First-principles data

1. Pt2TiS3Se3 in Cm: PET-OMAD-S+D3(BJ) (machine-learned potential) volume of the conventional unit cell 328.1 Å³, number of atoms in the cell 18
2. BaYAgS3 in C2/m: r²SCAN+rVV10 unit cell volume 585.8 Å³, number of formula units Z 4, volume per atom 24.41 Å³
3. MnP-type CoAs: MACE-MPA-0 (machine-learned potential) cell volume (8 atoms) 107.9 Å³
4. InPt5As in P4/mmm: DFT-PBE unit cell volume 117.9 Å³, number of atoms in the cell 7, volume per atom 16.84 Å³